rVV10 run on CmPd3 [Pm-3m, #221] finished: net magnetic moment μ = 0.00 μB per atom
r2SCAN+U run on Mn3YBa2O7 [Pmmm, #47] finished: net magnetic moment μ = 0.00 μB per atom
r2SCAN+U run on ReCoRa2O6 [Fm-3m, #225] finished: net magnetic moment μ = 0.20 μB per atom
r2SCAN+U run on MnSO4 [Pmn21, #31] finished: net magnetic moment μ = 0.00 μB per atom
DFT-r2SCAN run on MoNb2Ge2 [P4/mbm, #127] finished: net magnetic moment μ = 0.00 μB per atom
r2SCAN+U run on Nb2UK3O9 [P-3m1, #164] finished: net magnetic moment μ = 0.07 μB per atom
DFT-r2SCAN run on Mg2CoSn [P63/mmc] finished: net magnetic moment μ = 0.00 μB per atom
DFT-r2SCAN run on Al2Au4Ti3 [P-3m1, #164] finished: net magnetic moment μ = 0.22 μB per atom
r2SCAN+rVV10 run on Ti2AsF [P4mm, #99] finished: net magnetic moment μ = 0.10 μB per atom
DFT-r2SCAN run on LiGdYbS3 [C2/m] finished: net magnetic moment μ = 0.00 μB per atom
DFT-r2SCAN run on Ti2CrTe2 [I4/mmm, #139] finished: net magnetic moment μ = 0.00 μB per atom
DFT-r2SCAN run on Y2Si3 [Imm2, #44] finished: net magnetic moment μ = 0.00 μB per atom
DFT-r2SCAN run on Sn2Si [P21/c, #14] finished: net magnetic moment μ = 0.00 μB per atom
DFT-r2SCAN run on Fe6TiTa3Sc2 [I4mm, #107] finished: net magnetic moment μ = 0.12 μB per atom
DFT-PBEsol run on Ga2Co3Mn(010) surface [Cmmm, #65], 5.9 Å film finished: net magnetic moment μ = 0.80 μB per atom
r2SCAN+U+rVV10 run on VK2I4Br2 [C2/m, #12] finished: net magnetic moment μ = 0.11 μB per atom